DFT results

Crystal; Symmetry; Case; Theory; Remark; Result
trigonal RuFe8Mo3; No. 156; -; r²SCAN; -; "main component Vzz of the EFG tensor at Ru 0.54 ×10²¹ V/m²; η of the EFG at Ru 0.00; Ru quadrupolar coupling constant CQ (absolute value) 5.95 MHz; highest zero-field quadrupole resonance frequency of the Ru nuclei 1.79 MHz"
monoclinic Ni3Ca2O8; No. 12; at 300 kelvin; r2SCAN+U; -; "cubic force at classical thermal amplitudes (% of harmonic) 14; 100 × τ_4ph⁻¹/τ_total⁻¹ for heat-carrying modes 2; percentage of lattice thermal conductivity from wave-like tunnelling 1"
rhombohedral NiCo3; No. 166; -; r²SCAN; -; "dip position in the reflection spectrum 500 nm; minimum reflectance of the dip 59 %"
diamond-cubic Ge; Fd-3m; Bi on Ge's site, in the growth that favours it most; r2SCAN with HSE06 band edges; -; formation energy ΔEf with the Fermi level at the center of the bandgap 1.35 eV
orthorhombic AuRhMg4La2; No. 38; -; r²SCAN; -; Fermi-level density of states 0.52 per eV per atom
tetragonal PuThS4; No. 123; -; r²SCAN; -; "first-neighbor distance r(Pu–S) 2.83 Å; first-neighbor distance r(Th–S) 2.88 Å"
monoclinic Au2NiF8; No. 12; -; r2SCAN+rVV10; without LO-TO splitting; highest Γ-point phonon frequency 605 cm⁻¹
hexagonal AuCu6Ge2; No. 189; -; r²SCAN; -; "average net Bader charge per Cu atom 0.13 e; average net Bader charge per Au atom -0.56 e; average net Bader charge per Ge atom -0.11 e"
hexagonal MnLuO3; No. 185; -; vdW-DF-cx; -; "orientation-averaged shear modulus G 74.0 GPa; E (polycrystalline average) 194 GPa; polycrystalline Poisson's ratio ν 0.312; elastic modulus C11 229 GPa; elastic modulus C12 122 GPa; elastic modulus C13 131 GPa"
Ba2AlSbO6; Fm-3m; at 300 K; r²SCAN; -; "phonon frequency below which 50% of the heat is carried 77 cm⁻¹; phonon frequency below which 90% of the heat is carried 278 cm⁻¹"
monoclinic Sn2S3; No. 11; mobile holes (h⁺); r2SCAN+SOC; The undoped crystal's own electrons and holes change the coefficient by 10 μV/K or more up to 10¹⁸ per cm³ at 600 K and up to 10¹⁹ at 900 K, and the second set's often at heavier doping and lower temperature too. Those values, of which some even have their sign reversed, hang on the gap, and on giving electrons and holes the same relaxation time. r2SCAN usually makes a gap too narrow. HSE06 gives these bands a gap of 0.95 eV; "thermopower S with 1e+18 carriers/cm³ at 300 K 443 μV/K; thermopower S with 1e+19 carriers/cm³ at 300 K 252 μV/K; thermopower S with 1e+20 carriers/cm³ at 300 K 102 μV/K; thermopower S with 1e+21 carriers/cm³ at 300 K 30 μV/K"
orthorhombic In2IrBa; No. 63; -; r²SCAN; -; "Ba rms displacement from equilibrium along a, ⟨u_a²⟩^(1/2), at 298 K 0.116 Å; RMS atomic displacement (Ba, b axis, 298 K) 0.102 Å; root-mean-square displacement of barium along the c axis at 298 K 0.109 Å; Ir rms displacement from equilibrium along a, ⟨u_a²⟩^(1/2), at 298 K 0.093 Å; RMS atomic displacement (Ir, b axis, 298 K) 0.103 Å; root-mean-square displacement of iridium along the c axis at 298 K 0.091 Å"
NbCo2; Immm; -; GGA-PBEsol; -; net magnetization 0.51 Bohr magnetons per atom
Ir (111) coating on LaScO3 (001) (orthorhombic perovskite structure); -; -; r2SCAN+rVV10; this method failed a lab check: a work of adhesion's change between two substrates; "reversible work per unit area to separate the interface into two free surfaces 1.58 J/m2; metal–substrate work of adhesion Wa (not exceeding 2σ_metal) 1.58 J/m2; contact angle 117 deg"
monoclinic Fr4As2O5; No. 8; -; r2SCAN+rVV10; -; "first-neighbor distance r(As–O) 1.73 Å; first-neighbor distance r(Fr–O) 2.97 Å"
CsBiO3; C2/m; no spin; r2SCAN+rVV10; -; average volume per atom 21.2 Å³ per atom
LaIrAsF; P4/nmm; -; r²SCAN; -; E_f -2.13 eV/atom
Na2CeVF8; P2/m; -; r2SCAN+U; -; electron effective mass along a 2.2 m0
rhombohedral Nb2Sr3O8; No. 166; free carriers (electrons); HSE06+SOC; -; "thermopower S with 1e+18 carriers/cm³ at 300 K -389 μV/K; thermopower S with 1e+19 carriers/cm³ at 300 K -200 μV/K; thermopower S with 1e+20 carriers/cm³ at 300 K -60 μV/K"
CuRuCaSi2; -; (100)-oriented film, ~8 Å thick, outermost Ca replaced by Sr; r²SCAN; -; workfunction 3.58 eV
LaI3; Cmcm; holes; HSE06+SOC; -; "thermopower S with 1e+18 carriers/cm³ at 900 K 608 μV/K; thermopower S with 1e+19 carriers/cm³ at 900 K 411 μV/K; thermopower S with 1e+20 carriers/cm³ at 900 K 223 μV/K; thermopower S with 1e+21 carriers/cm³ at 900 K 85 μV/K"
trigonal Zn5HgMg2S8; No. 156; -; r²SCAN; -; hole effective mass (harmonic mean over directions) 0.595 m0
rhombohedral In2ScNaF6; No. 160; -; r²SCAN; -; valence-band separation Ev1 − Ev2 0.12 eV
trigonal NpU2O6; No. 164; -; HSE; -; "maximum magnitude of the atomic-sphere moment μ(Np) 2.71 Bohr magnetons; maximum magnitude of the atomic-sphere moment μ(U) 1.72 Bohr magnetons"
Al2Sn2S5; Pna21; -; HSE; -; "high-frequency dielectric constant ε∞ 6.57; n 2.56; birefringence 0.139; R (below Eg) 0.192; αel 33.8 Å³ per formula unit"
tetragonal SnGaNi6; No. 123; -; r²SCAN; -; "average net Bader charge per Ni atom -0.17 e; average net Bader charge per Ga atom 0.45 e; average net Bader charge per Sn atom 0.58 e"
orthorhombic Pd3La2; No. 64; -; r²SCAN; -; E_f -0.80 eV/atom
Pr2Ni12As7; P-6; -; r²SCAN; -; average volume per atom 14.0 Å³ per atom
tetragonal CrIn4Cl6; No. 128; -; r2SCAN+U+rVV10; -; "main component Vzz of the EFG tensor at In 4.05 ×10²¹ V/m²; η of the EFG at In 0.92; In quadrupolar coupling constant CQ (absolute value) 75.5 MHz; highest zero-field quadrupole resonance frequency of the In nuclei 11.7 MHz; main component Vzz of the EFG tensor at Cr 8.77 ×10²¹ V/m²; η of the EFG at Cr 0.00"
hexagonal Hf4C3S; No. 194; -; r²SCAN; -; "volumetric mass density 11.85 g cm⁻³; E_hull (compound itself excluded from the hull) 14 meV/atom; cohesive energy of the solid 7.68 eV/atom; DOS(EF) 0.22 per eV per atom"
Ti5C4O; Immm; -; r²SCAN; -; "first-neighbor distance r(Ti–C) 2.06 Å; first-neighbor distance r(Ti–O) 2.15 Å"
rhombohedral PtIr; No. 166; -; r²SCAN; -; "ε″ (interband, 3 eV) 14; ε″ (interband, 5 eV) 5.1"